Computed values

compound	symmetry	case	functional	remark	result
MnPd2O6	P-31m	-	r2SCAN+rVV10	-	formation energy -0.96 eV per atom
copper gallium diselenide	P3m1	-	PBEsol	metallic, and in good metals electrons carry most of the heat; the lattice part leaves out scattering by electrons, so may be too high	lowest optical phonon at the zone centre (negative if imaginary) 43.27 cm⁻¹; mean lattice thermal conductivity at 300 K 5.265 W/(m K); lattice thermal conductivity across the c axis at 300 K 5.819 W/(m K); lattice thermal conductivity along the c axis at 300 K 4.157 W/(m K); mean lattice thermal conductivity at 300 K with a single isotope of each element 5.326 W/(m K)
Li3Ir2H9	P6_3/mmc	-	r2SCAN	-	distance to the next valence band 0.00 eV
La4AuZn3	P4/mmm	-	r2SCAN	-	volume 26.5 Å³ per atom
KNa2IrN2	Pnnm	-	r2SCAN	-	energy above hull 14 meV/atom; cohesive energy 3.46 eV/atom; density 4.33 g/cm³; formation energy with spin-orbit coupling -0.173 eV/atom
(NH4)2VOF4	Pna2_1	-	r2SCAN+U+rVV10	-	shear modulus 18.9 GPa; Young's modulus 48.4 GPa; Poisson ratio 0.28; density 2.36 g/cm³; hydrostatic bulk modulus 36.5 GPa; universal anisotropy index 0.29
Bi3O3S(10-11) slab	P-31m	-	r2SCAN	perhaps lowered by a distortion	surface energy 0.17 J/m²
La2SbO	P4/nmm	-	linear response in r2SCAN	-	electron-phonon coupling λ 0.44
lithium	Fm-3m	-	r2SCAN	-	mean Bader basin volume (Li) 5.0 Å³
Ti2Pd2Sn	R-3m	-	r2SCAN	-	site moments (Ti) 0.82 μB; site moments (Pd) 0.05 μB; site moments (Sn) -0.04 μB
Sc12ZrAl3	P4/mmm	-	r2SCAN	-	volume 22.5 Å³ per atom
ordered Hf0.5Zr0.5SeTe	C2/m	-2.4% (100) biaxial strain	r2SCAN+D3(BJ)	-	lowest optical phonon at the zone centre (negative if imaginary) 65.84 cm⁻¹
bixbyite indium oxide	Ia-3	interstitial Na (Na_i) diffusion, q = +1	r2SCAN	-	migration barrier (in all three dimensions) 1.23 eV
ZrPdAu4	C2/m	-	r2SCAN	-	elastic constant (C44) 31.4 GPa; elastic constant (C55) 48.4 GPa; elastic constant (C66) 51.4 GPa; elastic constant (C15) 18.6 GPa; elastic constant (C25) -12.4 GPa; elastic constant (C35) 3.1 GPa
AgB12H12	P-1	-	HSE06	-	sizes of the largest moments within atomic spheres (Ag) 0.30 μB
Zr2VAl3	R-3m	-	r2SCAN-L	-	volume 18.1 Å³ per atom
zinc oxide	-	Cl atom occupying an O lattice site neighboring a N atom occupying an O lattice site	PBE0	-	transition level above valence band (+1/0) 1.43 eV
AgAu	Pmma	-	r2SCAN	-	permittivity at 633 nm (ε1) -16; permittivity at 633 nm (ε2) 3.6
PtPd12Sn3	P4/mmm	neutral Pd vacancy (site 1 of 5), 32-atom cell	HSE06	-	computed gap between filled and empty levels 0.050 eV
amorphous Al0.49Si0.32Hf0.19O1.28N0.32	-	-	r2SCAN+rVV10	a learned potential made the glass	Cahill-Pohl minimum thermal conductivity at 300 K 1.2 W/(m K); Cahill-Pohl minimum thermal conductivity at high temperature 1.5 W/(m K); longitudinal speed of sound 6.52 km/s; transverse speed of sound 3.56 km/s
AlBAsSb	R3m	-	r2SCAN+rVV10	-	density of states within about 0.2 eV of the Fermi level 0.161 states/eV per atom; mean Fermi velocity 4.099 10⁵ m/s
YPt2Sn	P6_3/mmc	-	r2SCAN	-	bulk modulus 141 GPa
Hf3Cu2In3	P-62m	-	r2SCAN	-	shear modulus 56.8 GPa; Young's modulus 147 GPa; Poisson ratio 0.29; density 11 g/cm³; hydrostatic bulk modulus 117 GPa; universal anisotropy index 1.1
calcium titanate	P2_1/c	-	r2SCAN shifted to the HSE06 gap	-	onset of direct absorption at 1 per μm 5.41 eV; computed onset above band gap 0.11 eV; onset of direct absorption at 10 per μm 5.64 eV; direct absorption at 589 nm 0.00 per μm; efficiency of an ideal solar cell 0.5 μm thick by direct absorption 0.0 %